| crystal | symmetry | case | method | remark | result | expt. |
|---|---|---|---|---|---|---|
| MnRhSe2 (manganese rhodium selenide) | Pmm2 | 300 K | r2SCAN+rVV10 | - | cubic forces at classical thermal displacements percent of harmonic 25; four phonon percent of heat carrying phonons scattering 11; tunnelling percent of conductivity 3 | - |
| Ca2MgRuO6 (calcium magnesium ruthenium oxide) | P21/c | - | DFT-HSE06 | - | electronic permittivity 6.48; refractive index 2.55; birefringence 0.223; reflectance below the gap 0.190; electronic polarisability 17.5 Å³ per formula unit | - |
| Rb2LiScF6 (rubidium lithium scandium fluoride) | Fm-3m | - | r2SCAN shifted to the HSE06 gap | - | onset of direct absorption at 10 per μm 9.58 eV; direct absorption at 589 nm 0.00 per μm; efficiency of an ideal solar cell 0.5 μm thick by direct absorption 0.0 % | - |
| V-Cr-Fe-Pt compound VCrFe4Pt18 | I4/mmm | -1.6% biaxial strain parallel to (001) | DFT-PBEsol | not the ground state | strain normal to the (001) plane 1.784 % | - |
| NiSc7I12 | R-3 | - | r2SCAN+rVV10 | - | electrons per atom (filled shells, Ni 3d) 8.7; band centre from the valence band top (filled shells, Ni 3d) -2.89 eV; electrons per atom (filled shells, Sc 3d) 1.8; band centre from the valence band top (filled shells, Sc 3d) -2.60 eV; electrons per atom (filled shells, I 5p) 5.4; band centre from the valence band top (filled shells, I 5p) -4.22 eV | - |
| diiron nitride (Fe2N) | Pbcn | - | DFT-PBEsol | - | formation energy -0.17 eV per atom | formation enthalpy -0.9 kcal/mol (ζ orthorhombic) |
| LiPuO2(PO4) | P-1 | - | r2SCAN+U | - | sizes of spin moments (with spin-orbit coupling, Pu) 1.51 μB; net spin moment (with spin-orbit coupling) 1.86 μB per formula unit | - |
| Sc-Au-Al compound Sc2AuAl | P4/mmm | - | PET-OMat-S (machine-learned potential) | - | lowest optical phonon at the zone centre (negative if imaginary) 89.76 cm⁻¹ | - |
| CsCd2Zn2As3 | P4mm | - | DFT-HSE06 | - | calculated band gap 0.54 eV | - |
| LaSe2 | P4/nmm | electrons | r2SCAN with spin–orbit coupling | The undoped crystal's own electrons and holes change the coefficient by 10 μV/K or more up to 10²¹ per cm³ at 300 K, up to 10²¹ at 600 K and up to 10²¹ at 900 K, and the second set's often at heavier doping and lower temperature too. Those values, of which some even have their sign reversed, hang on the overlap, and on giving electrons and holes the same relaxation time. r2SCAN can close a real gap | Seebeck coefficient at 900 K (doping 1e+20 per cm³) 3 μV/K; Seebeck coefficient at 900 K (doping 1e+21 per cm³) 5 μV/K | - |
| Rb4Ce3MnS8 | R-3m | - | r2SCAN+rVV10 | - | formation energy -1.86 eV per atom | - |
| scheelite-type thorium orthogermanate(001) surface | - | top layer 2 O, then ThGe | DFT-r2SCAN | - | outer atoms move out from slab middle (O) -0.07 Å | - |
| CdSb2O6 | P-31m | - | DFT-r2SCAN | - | mean phonon frequency (Cd) 116 cm-1; mean phonon frequency (Sb) 239 cm-1; mean phonon frequency (O) 472 cm-1 | - |
| Dy-Cu-Au compound DyCu4Au | F-43m | (110) face, top layer 2 Cu, then DyCu2Au and, on the other side, top layer DyCu2Au, then 2 Cu | DFT-r2SCAN | - | mean surface energy 1.65 J/m²; mean tensile surface stress averaged over directions 1.3 N/m | - |
| SrNiAuSn2 | P4/nmm | - | DFT-r2SCAN | - | electrons per atom (filled shells, Sn 5p) 3.2; band centre from the Fermi level (filled shells, Sn 5p) -2.78 eV | - |
| Sr2Mg12Sn7 | P-3 | - | DFT-r2SCAN | - | bulk modulus 44 GPa | - |